Computed values

Within DFT (PBEsol), FePtSi [P6_3/mmc] is found to have a unit cell volume (Z = 2) of 77.77 Å³ and a volume per atom of 12.96 Å³.
Within r²SCAN0, AuAl7F24 [I4/m] is found to have a unit cell volume (64 atoms) of 755.8 Å³.
Within SOGGA11, Y2IrNi3 [R-3m] is found to have a unit cell volume (hexagonal axes, 18 atoms) of 302.1 Å³.
Within r2SCAN meta-GGA, Sr3Ag13In2 [Cmmm] is found to have a unit cell volume (36 atoms) of 806.0 Å³.
La3Te4 [I-43d] was studied in BEEF-vdW, where its unit cell volume equals 930.2 Å³, its number of atoms in the cell equals 28 and its volume per atom equals 33.22 Å³.
Cs3AsS4 [I-43m] was studied in r²SCAN+D3(BJ)-ATM, where its unit cell volume equals 575.2 Å³ and its number of formula units Z equals 2.
HfNbSnC [P-3m1] was studied in optB88-vdW, where its unit cell volume equals 135.3 Å³ and its number of atoms in the cell equals 8.
Within DFT (PBEsol), Sn2TaNbO7 [Cm] is found to have a unit cell volume of 303.9 Å³ and a number of atoms in the cell of 22.
Within DFT-LDA, Ti2NbC2N [I4mm] is found to have a unit cell volume (12 atoms) of 119.4 Å³ and a volume per atom of 9.950 Å³.
TaRuFeIn [F-43m] was studied in HISS, where its unit cell volume (16 atoms) equals 237.5 Å³ and its volume per atom equals 14.85 Å³.
Within r2SCAN meta-GGA, Sn2Pb3HgSe6 [C2/m] is found to have a unit cell volume of 669.8 Å³ and a number of formula units Z of 2.
Within HSE06 hybrid DFT, Be2Zn3Se5 [R3m] is found to have a unit cell volume (hexagonal axes) of 621.0 Å³ and a number of formula units Z of 3.